## TmSI (space group Pmmn)
r2SCAN+rVV10 results
average volume per atom: 32.6 Å^3/atom

## LaCrO5H (space group P2_1/c, No. 14), 300 K
DFT-r2SCAN results
lattice contribution to the thermal conductivity along a within one grain of size 100 nm: 1.5 W/(m K)
κL ∥ c (within one 100 nm grain): 1.5 W/(m K)